First-principles data

Crystal; Space group; Method; Result
monoclinic Tb2LaTl3Te6; C2/m; r2SCAN+rVV10; "unit cell volume 845.0 Å³; number of atoms in the cell 24"
cubic Pd2Si; Fm-3m; PET-OMat-S (machine-learned potential); "unit cell volume 187.8 Å³; number of formula units Z 4"
chalcopyrite SnCdP2; -; DFT (LDA); unit cell volume (Z = 4) 389.9 Å³
tetragonal Ga10PtY2; I4/mmm; DFT (r2SCAN); unit cell volume (Z = 2) 489.8 Å³
tetragonal Sn2Mg3O5; I4/mmm; PBEsol+U; unit cell volume (Z = 2) 276.5 Å³
RuVO4; Cmmm; DFT (r2SCAN); "unit cell volume 121.6 Å³; number of formula units Z 2"
tetragonal InEu2Si2; P4/mbm; PBE+U; unit cell volume (10 atoms) 254.4 Å³
NaCl; -; DFT-PBE; "unit cell volume 184.5 Å³; number of atoms in the cell 8"
MgCdW2O8; P2; DFT-PBEsol; "unit cell volume 141.4 Å³; number of atoms in the cell 12"
tetragonal Ni2YB2C; I4/mmm; SevenNet-0 (machine-learned potential); "unit cell volume 130.6 Å³; number of atoms in the cell 12"
K2U2PuTe6; C2/m; r2SCAN+rVV10; unit cell volume (Z = 2) 853.6 Å³
wurtz-stannite GaCd2AgS4; -; revTPSS; unit cell volume (16 atoms) 378.7 Å³